DFT results

| Compound | Method | Remark | Result |
|---|---|---|---|
| Fm-3m YSe(100) on Fm-3m ErAs(100) | r2SCAN+rVV10 | - | work of separation W_sep 1.79 J/m²; shortest nearest-neighbour distance across the interface 2.84 Å; contact potential difference Φ(YSe) − Φ(ErAs) -1.46 eV |
| tetragonal HgCdTe₂ (100) [zincblende (110)] on triclinic Te₃SeO₈ (001) | r2SCAN+rVV10 | - | work of separation W_sep 0.30 J/m²; shortest nearest-neighbour distance across the interface 2.49 Å; dipole potential step across the interface 0.72 eV |
| orthorhombic GeS (001) on monoclinic AlGa₃N₄ (010) [wurtzite (11-20)] | r2SCAN+rVV10 | - | work of separation W_sep 0.64 J/m²; shortest nearest-neighbour distance across the interface 1.92 Å; dipole potential step across the interface -0.40 eV |
| TiO₂ (112) [I4₁/amd] on pyrochlore La₂Sn₂O₇ (100) | r2SCAN+rVV10 | - | work of separation W_sep 1.46 J/m²; shortest nearest-neighbour distance across the interface 1.87 Å; dipole potential step across the interface 1.16 eV |
| Sn-ended 211 MAX-type Zr₂SnC (0001)/Mg (0001) interface | r2SCAN+rVV10 | - | work of separation W_sep 1.71 J/m²; W_adh (upper limit 2 × metal surface energy) 1.33 J/m²; equilibrium contact angle 0 °; interfacial distance 2.58 Å |
| cubic ScB₁₂ (110) on monoclinic Cu₆Sn₅ (001) | r2SCAN+rVV10 | - | work of separation W_sep 2.22 J/m²; shortest nearest-neighbour distance across the interface 2.02 Å; contact potential difference Φ(ScB₁₂) − Φ(Cu₆Sn₅) 0.858 eV |
| rock salt-type KBr (001)/Ti (0001) interface | r2SCAN+rVV10 | this method failed a lab check: a work of adhesion's change between two substrates | work of separation W_sep 0.62 J/m²; W_adh (upper limit 2 × metal surface energy) 0.62 J/m²; equilibrium contact angle 138 ° |
| palmierite-type Sr₃V₂O₈ (0001) on hexagonal AgCoO₂ (0001) | r2SCAN+rVV10 | - | work of separation W_sep 1.43 J/m²; shortest nearest-neighbour distance across the interface 2.17 Å; dipole potential step across the interface -1.51 eV |
| I4/mmm In(001) on Pm-3m MgAg(100) | r2SCAN+rVV10 | - | work of separation W_sep 1.86 J/m²; shortest nearest-neighbour distance across the interface 2.94 Å; contact potential difference Φ(In) − Φ(MgAg) -0.335 eV |
| P-3m1 La2O3(01-11) on P63/mmc MoTe2(0001), fit 2 | r2SCAN+rVV10 | - | work of separation W_sep 0.369 J/m²; shortest nearest-neighbour distance across the interface 3.09 Å; dipole potential step across the interface -0.349 eV |
| trigonal TiSe₂ (0001) on hexagonal TaSi₂ (0001) | r2SCAN+rVV10 | - | work of separation W_sep 1.10 J/m²; shortest nearest-neighbour distance across the interface 2.58 Å; contact potential difference Φ(TiSe₂) − Φ(TaSi₂) 1.32 eV |
| face-centered cubic Al (111) on hexagonal CdSe (112̄0) | r2SCAN+rVV10 | this method failed a lab check: work of separation | work of separation W_sep 0.55 J/m² |